| Crystal | Space group | Theory | Unit cell volume (Z = 1) [Å³] |
|---|---|---|---|
| Sn₂AgCu₅Sb₂ | Pm, no. 6 | r²SCAN | 177.4 |